First-principles data

Crystal  Space group  Functional  Result
LiSr2Ge3  Fmmm  DFT-r2SCAN  energy above hull (E_hull) 0.0 meV/atom; crystal binding energy relative to isolated atoms 3.45 eV atom⁻¹; DOS at EF 0.18 per eV per atom; bare linear specific-heat coefficient γb 2.52 mJ/(mol K²); theoretical density 4.43 g/cm^3
SrYPd2P2  P-3m1  DFT-r2SCAN  energy above hull (E_hull) 0.0 meV/atom; crystal binding energy relative to isolated atoms 4.76 eV atom⁻¹; DOS at EF 0.21 per eV per atom; bare linear specific-heat coefficient γb 2.94 mJ/(mol K²); theoretical density 6.13 g/cm^3
Sr2MnCu3As4  P-4m2  DFT-r2SCAN  energy above hull (E_hull) 9 meV/atom; crystal binding energy relative to isolated atoms 3.68 eV atom⁻¹; DOS at EF 0.14 per eV per atom; bare linear specific-heat coefficient γb 3.4 mJ/(mol K²); theoretical density 6.24 g/cm^3
Fe2Co5Si  Pbam  DFT-r2SCAN  energy above hull (E_hull) 91 meV/atom; crystal binding energy relative to isolated atoms 4.88 eV atom⁻¹; DOS at EF 0.53 per eV per atom; bare linear specific-heat coefficient γb 10.08 mJ/(mol K²); theoretical density 8.21 g/cm^3
NbNiSe3  P2_1/m  r²SCAN+rVV10  energy above hull (E_hull) 113 meV/atom; crystal binding energy relative to isolated atoms 4.62 eV atom⁻¹; DOS at EF 0.43 per eV per atom; bare linear specific-heat coefficient γb 5.10 mJ/(mol K²); theoretical density 6.02 g/cm^3
MgZrAu2Ga2  P-6m2  DFT-r2SCAN  energy above hull (E_hull) 8 meV/atom; crystal binding energy relative to isolated atoms 3.89 eV atom⁻¹; DOS at EF 0.25 per eV per atom; bare linear specific-heat coefficient γb 3.60 mJ/(mol K²); theoretical density 9.89 g/cm^3; ΔEf with SOC -0.591 eV atom⁻¹
Eu2PdGe  Amm2  DFT-r2SCAN  energy above hull (E_hull) 41 meV/atom; crystal binding energy relative to isolated atoms 3.82 eV atom⁻¹; DOS at EF 0.79 per eV per atom; bare linear specific-heat coefficient γb 7.40 mJ/(mol K²); theoretical density 7.67 g/cm^3
WNi5Rh2  C2/m  DFT-r2SCAN  energy above hull (E_hull) 95 meV/atom; crystal binding energy relative to isolated atoms 5.28 eV atom⁻¹; DOS at EF 0.94 per eV per atom; bare linear specific-heat coefficient γb 17.68 mJ/(mol K²); theoretical density 11.78 g/cm^3; ΔEf with SOC -0.017 eV atom⁻¹
LiRu2O4  Pnma  DFT-r2SCAN  energy above hull (E_hull) 74 meV/atom; crystal binding energy relative to isolated atoms 4.95 eV atom⁻¹; DOS at EF 0.33 per eV per atom; bare linear specific-heat coefficient γb 5.39 mJ/(mol K²); theoretical density 6.41 g/cm^3
Ti3VGa2  P-3m1  DFT-r2SCAN  energy above hull (E_hull) 0.0 meV/atom; crystal binding energy relative to isolated atoms 4.51 eV atom⁻¹; DOS at EF 0.74 per eV per atom; bare linear specific-heat coefficient γb 10.38 mJ/(mol K²); theoretical density 5.95 g/cm^3
HfRh4Zn2Al  P4/mmm  DFT-r2SCAN  energy above hull (E_hull) 0.0 meV/atom; crystal binding energy relative to isolated atoms 5.22 eV atom⁻¹; DOS at EF 0.22 per eV per atom; bare linear specific-heat coefficient γb 4.16 mJ/(mol K²); theoretical density 10.97 g/cm^3; ΔEf with SOC -0.891 eV atom⁻¹
Mn2Au6Ga  P4_2/mnm  DFT-r2SCAN  energy above hull (E_hull) 31 meV/atom; crystal binding energy relative to isolated atoms 3.54 eV atom⁻¹; DOS at EF 0.32 per eV per atom; bare linear specific-heat coefficient γb 6.75 mJ/(mol K²); theoretical density 15 g/cm^3; ΔEf with SOC -0.232 eV atom⁻¹